DFT results

## tetragonal Ga$_{4}$Yb in No. 139
r2SCAN meta-GGA results
real part of the dielectric function at 633 nm: 5.3
Im(ε) at 633 nm: 27

## cubic AlIrCoNb in No. 216
r2SCAN meta-GGA results
real part of the dielectric function at 633 nm: 20
Im(ε) at 633 nm: 27

## Ta5Cr4Rh in P4/mmm
r2SCAN meta-GGA results
real part of the dielectric function at 633 nm: 8.6
Im(ε) at 633 nm: 27

## tetragonal RhNi$_{2}$Sb in No. 119
r2SCAN meta-GGA results
real part of the dielectric function at 633 nm: -7.0
Im(ε) at 633 nm: 19

## tetragonal Pd$_{2}$Zr in No. 139
r2SCAN meta-GGA results
real part of the dielectric function at 633 nm: 8.3
Im(ε) at 633 nm: 9.6

## Ca4AgZn3 in Pmm2
r2SCAN meta-GGA results
real part of the dielectric function at 633 nm: -11
Im(ε) at 633 nm: 7.0

## orthorhombic ZnSb in No. 44
r²SCAN+rVV10 results
real part of the dielectric function at 633 nm: 4.6
Im(ε) at 633 nm: 5.3

## tetragonal Pd$_{3}$NiHf$_{2}$ in No. 99
r2SCAN meta-GGA results
real part of the dielectric function at 633 nm: 5.0
Im(ε) at 633 nm: 10

## orthorhombic Ga$_{2}$Mo in No. 63
r2SCAN meta-GGA results
real part of the dielectric function at 633 nm: 15
Im(ε) at 633 nm: 13

## tetragonal CrVNb$_{6}$ in No. 139
r2SCAN meta-GGA results
real part of the dielectric function at 633 nm: -4.3
Im(ε) at 633 nm: 26

## Sc2MnPtC in P4/mmm
r2SCAN meta-GGA results
real part of the dielectric function at 633 nm: 0.48
Im(ε) at 633 nm: 11

## hexagonal Sn$_{2}$In$_{3}$Rh$_{6}$B$_{2}$ in No. 189
r2SCAN meta-GGA results
real part of the dielectric function at 633 nm: -1.1
Im(ε) at 633 nm: 16

## Zr5Zn in Cmmm
r2SCAN meta-GGA results
real part of the dielectric function at 633 nm: -6.9
Im(ε) at 633 nm: 23

## Ba4SiTeI2 in P2/m
r²SCAN+rVV10 results
real part of the dielectric function at 633 nm: 6.0
Im(ε) at 633 nm: 3.0

## tetragonal FeCr$_{4}$V$_{5}$ in No. 123
r2SCAN meta-GGA results
real part of the dielectric function at 633 nm: 14
Im(ε) at 633 nm: 23

## orthorhombic Rh$_{6}$Mg$_{5}$As in No. 71
r2SCAN meta-GGA results
real part of the dielectric function at 633 nm: -4.2
Im(ε) at 633 nm: 18